DFT results

r²SCAN+rVV10 gives trigonal Ni₂SnBr₆ (P-31c) a unit cell volume of 495.4 Å³ and a number of atoms in the cell of 18.
r²SCAN+rVV10 gives orthorhombic TiW (Cmmm) a unit cell volume of 63.35 Å³ and a number of formula units Z of 2.